Simulation summary

formula & space group & functional & image contrast of the mask's dense lines [%] & mask ΔBF between two pitches [nm] \\
\hline
Sr$_2$Mn$_2$CuAs$_2$O$_2$ & I$\bar{4}$m2, tetragonal & Meep, on r2SCAN & 97.7 & 6.5 \\